DFT results

With r2SCAN, we obtain for Er3Sb5O12 (I-43m) a D$_{calc}$ of 7.06 g cm⁻³ and a decomposition energy (negative if stable) of -43 meV/atom.
With r2SCAN, we obtain for Bi5In2O12 (C2/m) a D$_{calc}$ of 8.86 g cm⁻³, a decomposition energy (negative if stable) of 85 meV/atom, a cohesive energy (E$_{coh}$) of 3.92 eV per atom and a total DOS at the Fermi energy of 0.22 per eV per atom.